Compound & Space group & Theory & Result \\
\hline
Y2Co3Si & P63/mmc & r2SCAN meta-GGA & energy above the convex hull 88 meV/atom; cohesive energy 4.85 eV/atom; density of states at the Fermi level 0.51 per eV per atom; bare Sommerfeld coefficient 7.26 mJ/(mol K²); theoretical density 6.63 g/cm³ \\
Y$_4$SiSbSe$_2$ & P2/m, monoclinic & r2SCAN+rVV10 & energy above the convex hull 39 meV/atom; cohesive energy 5.44 eV/atom; density of states at the Fermi level 0.23 per eV per atom; bare Sommerfeld coefficient 4.32 mJ/(mol K²); theoretical density 5.36 g/cm³; SOC-corrected formation energy -1.643 eV/atom \\